Formula & Symmetry & System & Method & Remark & Result \\
\hline
IrCu7 & Fm-3m & - & r²SCAN & - & elastic constant (C11) 227 GPa; elastic constant (C12) 166 GPa; elastic constant (C44) 98.6 GPa \\
Ca3AuSn3 & C2/m & - & r²SCAN & - & bulk modulus 50 GPa \\
trigonal ordered Hf2BiSb0.5P0.5 & P-3m1 & Ga_Sb defect, site fraction 1/4 & r²SCAN & doubtful & substitution energy -0.14 eV \\
hexagonal BaZnOTe & P63mc & - & HSE & - & computed band gap 2.81 eV \\
monoclinic EuHfF7 & P21 & - & r²SCAN shifted to the HSE06 gap & - & refractive index at long wavelengths 1.43; electronic permittivity 2.06; refractive index at 589 nm 1.44; birefringence at long wavelengths 0.016; birefringence at 589 nm 0.017; Abbe number 100 \\
tetragonal MgNiC2 & P4/nmm & - & HSE & - & bulk modulus 149 GPa \\
tetragonal ordered YPd2Sn0.5Ge1.5 & P-4m2 & - & r²SCAN & - & colour CIELAB (L*) 75; colour CIELAB (a*) 6; colour CIELAB (b*) 6; colour CIELAB (C*) 9 \\
orthorhombic Ag3Ru4Te8SBr & Pmn21 & - & r²SCAN+rVV10 & - & density 8.03 g/cm³; cohesive energy 3.89 eV/atom; states at Fermi level 0.018 per eV per atom \\
monoclinic chromium diarsenide (CrAs2) & C2/m & uniaxial strain ε = +1.5% along [001] & r²SCAN & - & lowest optical phonon at the zone centre (negative if imaginary) 135.6 cm⁻¹ \\
HfN(100)/Gd2Ti2O7(100) & - & - & r²SCAN+rVV10 & this method failed a lab check: work of separation & work of separation 1.59 J/m² \\
tetragonal In4GeSb2S & I-42m & - & DFT-LDA & - & formation energy -0.15 eV/atom \\
orthorhombic MgScPt & Cmcm & - & PET-OMat-S (machine-learned potential) & - & shear modulus (Hill average) 39.29 GPa; Young's modulus (Hill average) 103.7 GPa; Poisson's ratio (Hill average) 0.320; longitudinal speed of sound in a polycrystal 4.377 km/s; transverse speed of sound in a polycrystal 2.251 km/s; elastic Debye temperature 281.9 K \\